{"formula": "V3FeRu2", "sg": "P4/mmm", "xc": "r2SCAN", "cell volume V [Å³]": 78.06, "number of formula units Z": 1}
{"formula": "GdCo3Ni2", "sg": "P6/mmm", "xc": "r2SCAN", "unit cell volume (6 atoms) [Å³]": 82.50}
{"formula": "LiLaBi₄O₁₂", "sg": "P2₁/m, no. 11", "xc": "r2SCAN+rVV10", "unit cell volume [Å³]": 523.8, "number of formula units Z": 2, "volume per atom [Å³]": 14.55}
{"formula": "Sc2GaS", "sg": "Cmcm", "xc": "r2SCAN+rVV10", "volume of the unit cell (16 atoms) [Å³]": 296.5}
{"formula": "rock-salt potassium iodide", "xc": "rVV10", "volume of the conventional unit cell (8 atoms) [Å³]": 344.6}
{"formula": "Hf₆NiAl₂", "sg": "P6̄2m, no. 189", "xc": "HSE12s", "unit cell volume [Å³]": 177.4, "number of formula units Z": 1}
{"formula": "Cd₃SeTe₂", "sg": "P3m1, no. 156", "xc": "PET-OMAD-S+D3(BJ) (machine-learned potential)", "cell volume V [Å³]": 372.0, "number of atoms in the cell": 12}
{"formula": "Ag₃CoAl₄", "sg": "P4/mmm, no. 123", "xc": "PBEsol", "unit cell volume [Å³]": 118.4, "number of atoms in the cell": 8, "volume per atom [Å³]": 14.80}
{"formula": "Tl2PbBr4", "sg": "C2/m", "xc": "r2SCAN", "cell volume (14 atoms) [Å³]": 509.7}
{"formula": "Ti₃Nb₂CN₄", "sg": "R3m, no. 160", "xc": "PET-OMAD-S (machine-learned potential)", "cell volume V (hexagonal axes, Z = 3) [Å³]": 297.0}
{"formula": "TaRu2", "sg": "I4/mmm", "xc": "r2SCAN", "conventional cell volume (Z = 2) [Å³]": 92.28}
{"formula": "Nb₂VSb", "sg": "Ama2, no. 40", "xc": "r2SCAN", "unit-cell volume (Z = 4) [Å³]": 276.8}
{"formula": "CaMgNH", "sg": "I4̄m2, no. 119", "xc": "r2SCAN", "volume of the conventional unit cell (16 atoms) [Å³]": 213.6}
{"formula": "Na₂LiAg₃C₆", "sg": "R32, no. 155", "xc": "BEEF-vdW", "volume of the unit cell (hexagonal axes) [Å³]": 750.8, "number of formula units Z": 3}
{"formula": "Ag₂PdO₂", "sg": "Immm, no. 71", "xc": "vdW-DF2", "unit cell volume (Z = 2) [Å³]": 156.0}
{"formula": "Sr₃MoSe₆", "sg": "P2₁/c, no. 14", "xc": "PET-MAD-S 1.6 (machine-learned potential)", "unit cell volume [Å³]": 566.1, "number of formula units Z": 2}